At the r2SCAN level, trechmannite (AgAsS2) (T = 300 K) shows a median free path ℓ of the phonons that carry heat of 40 nm, a median heat-carrier speed of 1.6 km/s and a median lifetime of heat-carrying phonons of 17 ps. According to r2SCAN+U, ZnCoGeO4 (space group P4122) (T = 600 K) has a median free path ℓ of the phonons that carry heat of 71 nm, a median heat-carrier speed of 3.6 km/s and a median lifetime of heat-carrying phonons of 13 ps. At the r2SCAN+U level, MgFeCr4O8 (space group Cm) (at 600 K) shows a median free path ℓ of the phonons that carry heat of 70 nm, a median heat-carrier speed of 4.0 km/s and a median lifetime of heat-carrying phonons of 14 ps. According to r2SCAN, CuInCr4S8 (space group F-43m) (at 600 K) has a median free path ℓ of the phonons that carry heat of 78 nm, a median heat-carrier speed of 2.9 km/s and a median lifetime of heat-carrying phonons of 21 ps. At the r2SCAN level, CuMnGaSe3 (space group Cm) (at 300 K) shows a median free path ℓ of the phonons that carry heat of 96 nm, a median heat-carrier speed of 2.1 km/s and a median lifetime of heat-carrying phonons of 41 ps. According to r2SCAN, Co4MnSe8 (space group F-43m) (T = 600 K) has a median free path ℓ of the phonons that carry heat of 40 nm, a median heat-carrier speed of 2.1 km/s and a median lifetime of heat-carrying phonons of 19 ps. At the r2SCAN+rVV10 level, 1T-HfS2 (space group P-3m1) (at 300 K) shows a median free path ℓ of the phonons that carry heat of 91 nm, a median heat-carrier speed of 3.1 km/s and a median lifetime of heat-carrying phonons of 27 ps. According to r2SCAN, alpha-FeP4 (T = 600 K) has a median free path ℓ of the phonons that carry heat of 42 nm, a median heat-carrier speed of 4.6 km/s and a median lifetime of heat-carrying phonons of 9.0 ps. At the r2SCAN level, V3Rh (space group Pm-3n) (at 600 K) shows a median free path ℓ of the phonons that carry heat of 28 nm, a median heat-carrier speed of 2.5 km/s and a median lifetime of heat-carrying phonons of 13 ps. At the r2SCAN level, BaNd2CuO5 (space group P4/mbm) (T = 600 K) shows a median free path ℓ of the phonons that carry heat of 6.8 nm, a median heat-carrier speed of 2.6 km/s and a median lifetime of heat-carrying phonons of 2.8 ps. According to r2SCAN, ZnAlON (space group Pca21) (at 300 K) has a median free path ℓ of the phonons that carry heat of 39 nm, a median heat-carrier speed of 3.2 km/s and a median lifetime of heat-carrying phonons of 15 ps.